DFT results

BiTe₃ in R3m, no. 160
functional: DFT (PBEsol)
conventional cell volume (hexagonal axes): 377.7 Å³
number of atoms in the cell: 12

α-HgS
functional: PBE+D3(BJ)
unit cell volume (6 atoms): 142.9 Å³

BaZnGa in P-6m2, no. 187
functional: DFT (PBEsol)
volume of the unit cell: 82.29 Å³
number of formula units Z: 1

In₃AlPSb₃ in Amm2, no. 38
functional: DFT (PBEsol)
cell volume: 492.2 Å³
number of formula units Z: 2

Ta₂W in Cmcm, no. 63
functional: DFT (r2SCAN)
unit cell volume: 206.6 Å³
number of atoms in the cell: 12

ScIrGa5 in P4/mmm
functional: BLYP
unit cell volume (Z = 1): 131.4 Å³

LiTiO₂ in I4₁/amd, no. 141
functional: SevenNet-l3i5 (machine-learned potential)
unit-cell volume: 142.0 Å³
number of atoms in the cell: 16

CuAgSn in Immm, no. 71
functional: DFT (r2SCAN)
cell volume: 218.0 Å³
number of atoms in the cell: 12
volume per atom: 18.17 Å³

VCo₃B₂ in P6/mmm, no. 191
functional: DFT (r2SCAN)
unit-cell volume (6 atoms): 56.88 Å³

Sr₂Ag₂Al in Immm, no. 71
functional: DFT (r2SCAN)
unit-cell volume: 272.1 Å³
number of atoms in the cell: 10

Ba₄Pt in Pm-3m, no. 221
functional: vdW-DF-C09
conventional cell volume: 228.1 Å³
number of formula units Z: 1

HfTi₄Se₁₀ in C2/m, no. 12
functional: r2SCAN+D4
unit-cell volume: 690.9 Å³
number of formula units Z: 2

YPdRhGe2 in I-4m2
functional: LAK
unit-cell volume (10 atoms): 184.6 Å³

InGaP₂ in P3m1, no. 156
functional: PET-OMat-S (machine-learned potential)
unit cell volume: 94.59 Å³
number of formula units Z: 1
volume per atom: 23.65 Å³

MgSc₂ZrO₆ in P4/mmm, no. 123
functional: DFT (PBEsol)
cell volume V (Z = 1): 120.6 Å³
volume per atom: 12.06 Å³

Ca₃Pd₃Ga₈ in C2/m, no. 12
functional: DFT (r2SCAN)
cell volume V (Z = 2): 515.8 Å³

Na₄BaO₃ in C2/m, no. 12
functional: DFT (r2SCAN)
cell volume V: 512.0 Å³
number of atoms in the cell: 32

Rh₄NiIn₅ in P4/mmm, no. 123
functional: SevenNet-l3i5 (machine-learned potential)
unit cell volume: 168.0 Å³
number of formula units Z: 1
volume per atom: 16.80 Å³

Ti₆N in P-31c, no. 163
functional: DFT (r2SCAN)
cell volume V (14 atoms): 215.0 Å³
volume per atom: 15.36 Å³

WMoO₄ in P-6m2, no. 187
functional: PBE+D3(BJ)
unit-cell volume: 68.72 Å³
number of formula units Z: 1

MgRhAuIn in P4mm, no. 99
functional: DFT (r2SCAN)
volume of the unit cell (4 atoms): 68.16 Å³

SrCdOTe in P6₃mc, no. 186
functional: AM05
conventional cell volume: 205.3 Å³
number of atoms in the cell: 8

Ni2In-type MnPtGa
functional: r2SCAN+D3
unit cell volume (Z = 2): 88.98 Å³
volume per atom: 14.83 Å³

ZrAuZn2 in Cmcm
functional: DFT (r2SCAN)
unit-cell volume: 271.2 Å³
number of atoms in the cell: 16
volume per atom: 16.95 Å³

Ga3B3N4As2 in P3m1
functional: rev-vdW-DF2
conventional cell volume (12 atoms): 150.2 Å³

ordered Cs₀.₅K₀.₁₂₅Rb₀.₃₇₅CdSb₀.₅As₀.₅ in P1, no. 1
functional: DFT (PBEsol)
cell volume: 767.3 Å³
number of atoms in the cell: 24
volume per atom: 31.97 Å³

Sc2Ir3Al in P-3m1
functional: DFT (r2SCAN)
volume of the unit cell (Z = 1): 92.88 Å³

Y₁₂Ni₂Sn₃ in I4/mmm, no. 139
functional: DFT (r2SCAN)
cell volume (Z = 2): 943.8 Å³
volume per atom: 27.76 Å³

defect chalcopyrite HgGa2S4 in I-4
functional: WC
unit cell volume (14 atoms): 315.3 Å³

LaBiAl₂O₆ in P4/mmm, no. 123
functional: SevenNet-0 (machine-learned potential)
unit-cell volume: 109.4 Å³
number of atoms in the cell: 10

Zr₈CoPd₈CuPb₈ in P-42m, no. 111
functional: DFT (r2SCAN)
cell volume (Z = 1): 544.7 Å³
volume per atom: 20.95 Å³

TiPTe in Immm, no. 71
functional: hybrid DFT (HSE06)
volume of the conventional unit cell: 220.3 Å³
number of atoms in the cell: 12